Crystal & Space group & Theory & Remark & Result \\
\hline
HfCo$_5$ & F$\bar{4}$3m & MGGAC & - & density of states within about 0.4 eV of the Fermi energy 0.893 states/eV per atom; spin polarisation of the electronic states near the Fermi level -54.63 %; maximum spin magnetic moment on a single atom 1.922 μB \\
TiTaMnNi & F$\bar{4}$3m & RPA@PBEsol & doubtful: it includes the strain energy of another functional's geometry & E$_f$ -0.2 eV atom⁻¹ \\
ScPdAs & F$\bar{4}$3m & r²SCAN & - & crystal density 6.64 g/cc; E$_{hull}$ (compound itself excluded from the hull) 70 meV atom⁻¹; E$_{coh}$ per atom 4.81 eV atom⁻¹ \\
AgScTe$_2$ & P$\bar{3}$m1 & r²SCAN+rVV10 & - & effective mass of electrons 0.56 m_e \\